Simulation summary

Q: What does r2SCAN meta-GGA give for Cu7Ag2 (P-31m)?
A: The cell volume V is 115.6 Å³ and the number of formula units Z is 1.

Task: estimate the MACE-MPA-0 (machine-learned potential) result for Fe3Co2Mn7 (P-4m2).
Answer: cell volume V 129.7 Å³ and number of atoms in the cell 12

Q: What does HISS give for PtAg3 (C2/m)?
A: The cell volume V (8 atoms) is 134.6 Å³.

Task: estimate the MACE-MPA-0 (machine-learned potential) result for Ga3AlN4 (Pm).
Answer: cell volume V (8 atoms) 91.52 Å³ and volume per atom 11.44 Å³

Q: What does r2SCAN meta-GGA give for HgCdO2 (C2/m)?
A: The cell volume V is 129.7 Å³, the number of formula units Z is 2 and the volume per atom is 16.21 Å³.

Q: What does r2SCAN meta-GGA give for Ba3SnN (P63/mmc)?
A: The cell volume V (Z = 2) is 346.1 Å³.

Task: estimate the r2SCAN meta-GGA result for Sr4Ag3Ga (Pmm2).
Answer: cell volume V 252.1 Å³ and number of formula units Z 1

Q: What does r2SCAN meta-GGA give for Ga4AsBi3 (I-42m)?
A: The cell volume V (Z = 2) is 471.0 Å³ and the volume per atom is 29.44 Å³.

Task: estimate the DFT (PBEsol) result for YNiC2 (Amm2).
Answer: cell volume V (8 atoms) 94.52 Å³

Task: estimate the PET-MAD-S 1.6 (machine-learned potential) result for CdB4Si (Pmmm).
Answer: cell volume V (Z = 1) 61.01 Å³

Task: estimate the DFT (PBEsol) result for DyRu2Pb2 (I4/mmm).
Answer: cell volume V 224.9 Å³, number of formula units Z 2 and volume per atom 22.49 Å³

Task: estimate the r2SCAN0+SOC result for yttrium pyrosilicate (Fd-3m).
Answer: cell volume V (88 atoms) 872.9 Å³

Q: What does DFT (PBEsol) give for Au2HfAl (Fm-3m)?
A: The cell volume V is 279.4 Å³ and the number of atoms in the cell is 16.

Q: What does PET-MAD-S 1.6 (machine-learned potential) give for Zn3SSeTe (Imm2)?
A: The cell volume V is 281.5 Å³ and the number of atoms in the cell is 12.

Task: estimate the r2SCAN meta-GGA result for In6P4SbAs (C222).
Answer: cell volume V (Z = 2) 663.3 Å³ and volume per atom 27.64 Å³

Task: estimate the r2SCAN meta-GGA result for SmNb2N4 (Pnma).
Answer: cell volume V (28 atoms) 337.7 Å³ and volume per atom 12.06 Å³

Task: estimate the r2SCAN meta-GGA result for Ca13In6F43 (R3).
Answer: cell volume V (hexagonal axes, 186 atoms) 2288 Å³ and volume per atom 12.30 Å³

Task: estimate the HISS result for La2Co2Al (Immm).
Answer: cell volume V (Z = 2) 206.0 Å³ and volume per atom 20.60 Å³

Task: estimate the PBE+U result for MnFe2B2O6 (Pnnm).
Answer: cell volume V 228.8 Å³, number of atoms in the cell 22 and volume per atom 10.40 Å³

Q: What does WC give for K4Na3AgO4 (I-42m)?
A: The cell volume V (Z = 2) is 397.3 Å³.

Q: What does DFT (PBEsol) give for B20 CoGe (P213)?
A: The cell volume V (Z = 4) is 95.29 Å³.

Task: estimate the HSE06+D3(BJ) result for CBr3F (Pnma).
Answer: cell volume V (20 atoms) 521.3 Å³

Task: estimate the DFT-LDA result for TaNbN2 (P-6m2).
Answer: cell volume V 41.84 Å³ and number of atoms in the cell 4

Task: estimate the r2SCAN meta-GGA result for LiGaF4 (P2/c).
Answer: cell volume V 123.7 Å³ and number of formula units Z 2